DFT results

| crystal | symmetry | case | method | remark | result |
|---|---|---|---|---|---|
| monoclinic LuB12H12 | C2/c | - | DFT-r2SCAN | - | in-plane electron mass 1.2 m_0; electron density-of-states effective mass 1.2 m_0; effective density of states in the conduction band at 300 K 3.4e+19 cm^-3; separation between the lowest conduction band and the next one of the same spin 0.14 eV; mh* 4.7 m_0; hole mass mh along the layers 3.2 m_0 |
| Pd9Mg2Cd | P-3m1 | - | DFT-r2SCAN | - | wavenumber of the lowest-lying optical phonon at the Brillouin zone centre (negative if imaginary) 72.59 cm-1 |
| trigonal MnI2 | P-3m1 | at 300 K | r²SCAN+U+rVV10 | - | κ-weighted median phonon group velocity for transport along the least conductive direction 1.1 km s⁻¹; median lifetime of heat-carrying phonons along the direction of lowest thermal conductivity 24 ps |
| Lu5Si3/Si (100) metal-semiconductor junction, with segregated Ba | - | - | r²SCAN with HSE06 band edges | this method failed its lab check | n-SBH 0.28 eV; p-SBH 0.84 eV |
| Rb2AgNbS4 | Fddd | holes | r²SCAN with spin–orbit coupling | - | (PF/τ)_max (300 K) 12 ×10¹⁰ W/(m K² s); (PF/τ)_max (600 K) 27 ×10¹⁰ W/(m K² s); (PF/τ)_max (900 K) 37 ×10¹⁰ W/(m K² s) |
| orthorhombic LiBeN2H5F4 | Pna21 | - | DFT-r2SCAN | - | N 2p orbital occupancy per atom 3.8; DOS-weighted average of E − E_VBM over occupied N 2p states -5.70 eV; H 1s orbital occupancy per atom 0.4; DOS-weighted average of E − E_VBM over occupied H 1s states -6.70 eV; F 2p orbital occupancy per atom 5.7; DOS-weighted average of E − E_VBM over occupied F 2p states -3.08 eV |
| tetragonal Li2MnSiSe4 | I-42m | +2.25% biaxial strain in the (001) plane, other dimensions held | MS2 | - | electron effective mass 1.95 m_0 |
| rhombohedral SrCdAsI | R-3m | - | HSE06+D3(BJ) | - | electron effective mass 0.17 m_0 |